DFT results

compound & space group & method & mean spin-splitting energy ⟨ΔE⟩ at E$_{F}$ (r²SCAN) [meV] \\
\hline
Ni$_{2}$BiTe & P$\bar{6}$m2 & r²SCAN with spin-orbit coupling & 76 \\